First-principles data

Task: estimate the r2SCAN result for LiScPb2O6 (P-31m).
Answer: unit cell volume (Z = 1) 127.1 Å³ and volume per atom 12.71 Å³

Task: estimate the PBEsol result for spinel In<sub>2</sub>CdO<sub>4</sub>.
Answer: volume of the unit cell 781.0 Å³, number of formula units Z 8 and volume per atom 13.95 Å³

Q: What does PBE give for Rb<sub>3</sub>Sb<sub>2</sub>Br<sub>9</sub> (P-3m1)?
A: The unit cell volume is 548.2 Å³ and the number of atoms in the cell is 14.

Task: estimate the PET-OMat-S (machine-learned potential) result for In<sub>2</sub>PAs (P3m1).
Answer: unit cell volume 112.1 Å³ and number of atoms in the cell 4

Task: estimate the r2SCAN+rVV10 result for SeF (P1).
Answer: unit cell volume 148.4 Å³ and number of formula units Z 4

Task: estimate the BEEF-vdW result for SnInF<sub>5</sub> (Immm).
Answer: unit cell volume 309.4 Å³, number of atoms in the cell 14 and volume per atom 22.10 Å³

Q: What does rigid-ion Morse (force field) give for ringwoodite (Mg<sub>2</sub>SiO<sub>4</sub>)?
A: The conventional cell volume is 542.0 Å³, the number of formula units Z is 8 and the volume per atom is 9.679 Å³.

Task: estimate the PBEsol result for CaInAs (P63/mmc).
Answer: unit cell volume (Z = 2) 147.4 Å³

Q: What does SevenNet-l3i5 (machine-learned potential) give for Y5SiSe5 (C2/m)?
A: The unit cell volume is 584.3 Å³ and the number of atoms in the cell is 22.

Task: estimate the PBEsol result for SmPrO<sub>3</sub> (P2/m).
Answer: unit cell volume 142.4 Å³, number of formula units Z 2 and volume per atom 14.24 Å³

Q: What does r2SCAN give for AlBe<sub>2</sub>CuSe<sub>4</sub> (I-4)?
A: The unit cell volume (16 atoms) is 308.2 Å³ and the volume per atom is 19.26 Å³.

Task: estimate the optB88-vdW result for W2CuPt (Pmmm).
Answer: unit cell volume (4 atoms) 59.66 Å³

Task: estimate the PBEsol result for NbTaLi<sub>2</sub>O<sub>6</sub> (R-3).
Answer: unit cell volume (hexagonal axes) 316.8 Å³ and number of formula units Z 3

Q: What does PBEsol give for La2YIn3S6 (C2/m)?
A: The unit-cell volume is 637.3 Å³ and the number of formula units Z is 2.

Task: estimate the r2SCAN result for AuCu<sub>5</sub>Mg<sub>8</sub>Ge<sub>2</sub> (C2/m).
Answer: volume of the unit cell (Z = 2) 518.9 Å³

Q: What does r2SCAN+D3 give for GaAs?
A: The conventional cell volume (8 atoms) is 179.3 Å³ and the volume per atom is 22.41 Å³.

Q: What does r2SCAN+rVV10 give for Ga<sub>2</sub>LuLaO<sub>6</sub> (I-42m)?
A: The volume of the conventional unit cell is 222.1 Å³ and the number of formula units Z is 2.

Task: estimate the r2SCAN result for Ta<sub>2</sub>Sr<sub>2</sub>O<sub>7</sub> (Fd-3m).
Answer: conventional cell volume (88 atoms) 1205 Å³

Task: estimate the PBE result for AlB<sub>3</sub>O<sub>6</sub> (C2/c).
Answer: unit cell volume 502.0 Å³, number of atoms in the cell 40 and volume per atom 12.55 Å³

Q: What does r2SCAN+rVV10 give for zircon-type TbAsO<sub>4</sub>?
A: The unit-cell volume is 314.4 Å³, the number of formula units Z is 4 and the volume per atom is 13.10 Å³.

Q: What does HSE06 give for carlfriesite (CaTe<sub>3</sub>O<sub>8</sub>)?
A: The unit-cell volume (Z = 4) is 654.7 Å³ and the volume per atom is 13.64 Å³.

Q: What does r2SCAN give for Co<sub>2</sub>GdB<sub>2</sub>C (I4/mmm)?
A: The cell volume is 130.6 Å³, the number of atoms in the cell is 12 and the volume per atom is 10.88 Å³.

Task: estimate the SevenNet-0 (machine-learned potential) result for Al<sub>4</sub>CuNi<sub>2</sub> (Cm).
Answer: conventional cell volume (Z = 2) 189.4 Å³

Q: What does optB88-vdW give for Sr<sub>2</sub>SSe (R-3m)?
A: The cell volume (hexagonal axes) is 349.7 Å³ and the number of atoms in the cell is 12.

Task: estimate the SevenNet-l3i5 (machine-learned potential) result for Ag<sub>5</sub>Ti<sub>3</sub> (Amm2).
Answer: volume of the conventional unit cell 278.9 Å³ and number of atoms in the cell 16

Q: What does optB88-vdW give for 2H-WSSe (P6<sub>3</sub>mc)?
A: The volume of the conventional unit cell is 118.7 Å³ and the number of formula units Z is 2.

Task: estimate the r2SCAN+rVV10 result for Au<sub>2</sub>Li<sub>3</sub>I<sub>5</sub> (C222<sub>1</sub>).
Answer: unit cell volume 1312 Å³ and number of formula units Z 4

Task: estimate the r2SCAN result for Sr2HfGeO6 (I4/m).
Answer: unit-cell volume (Z = 2) 245.8 Å³ and volume per atom 12.29 Å³

Task: estimate the r2SCAN result for FeMo<sub>4</sub>B<sub>3</sub> (I4/mcm).
Answer: conventional cell volume 356.2 Å³, number of atoms in the cell 32 and volume per atom 11.13 Å³

Task: estimate the r2SCAN result for AgP3O6 (P2/m).
Answer: unit cell volume (Z = 1) 143.7 Å³ and volume per atom 14.37 Å³

Task: estimate the PBE result for FeSi-type RuSi (P2<sub>1</sub>3).
Answer: cell volume V (Z = 4) 106.5 Å³

Task: estimate the LDA result for AlP3N4 (Pmm2).
Answer: volume of the unit cell 88.79 Å³, number of formula units Z 1 and volume per atom 11.10 Å³